First-principles data

trigonal KBiS₂ (P3̄m1, no. 164) was studied in HISS, where its volume of the conventional unit cell (4 atoms) equals 108.9 Å³.
Within r²SCAN+rVV10, triclinic C₈H₂₀N₆NiS₂ (P1̄, no. 2) is found to have a volume of the conventional unit cell (Z = 1) of 323.4 Å³.
orthorhombic PrPt (Pnma, no. 62) was studied in SCAN, where its volume of the conventional unit cell equals 193.0 Å³, its number of atoms in the cell equals 8 and its volume per atom equals 24.13 Å³.
Within r2SCAN, CsLiHfS3 (Cmcm) is found to have a volume of the conventional unit cell of 583.0 Å³, a number of atoms in the cell of 24 and a volume per atom of 24.29 Å³.
orthorhombic VMo (Imma, no. 74) was studied in r2SCAN, where its volume of the conventional unit cell equals 114.9 Å³, its number of atoms in the cell equals 8 and its volume per atom equals 14.36 Å³.
Within SevenNet-l3i5 (machine-learned potential), Au6CuSn12 (R-3) is found to have a volume of the conventional unit cell (hexagonal axes) of 1521 Å³, a number of atoms in the cell of 57 and a volume per atom of 26.69 Å³.
orthorhombic Rb₄Li₂CdTe₄ (Amm2, no. 38) was studied in r²SCAN+rVV10, where its volume of the conventional unit cell (Z = 2) equals 813.8 Å³.
Within SCAN+rVV10, tetragonal Mg₂PbGeBi₄ (I4̄, no. 82) is found to have a volume of the conventional unit cell of 572.7 Å³ and a number of atoms in the cell of 16.
Within r2SCAN, PdSiP (C2/m) is found to have a volume of the conventional unit cell of 210.8 Å³ and a number of formula units Z of 4.
orthorhombic TaAu₂ (Immm, no. 71) was studied in r2SCAN, where its volume of the conventional unit cell (6 atoms) equals 102.8 Å³ and its volume per atom equals 17.14 Å³.
Within SevenNet-0 (machine-learned potential), monoclinic InGaO₃ (Cm, no. 8) is found to have a volume of the conventional unit cell of 254.9 Å³ and a number of atoms in the cell of 20.
Within r²SCAN+U, monoclinic NiV(PO₄)₂ (P2₁/m, no. 11) is found to have a volume of the conventional unit cell (Z = 2) of 267.1 Å³.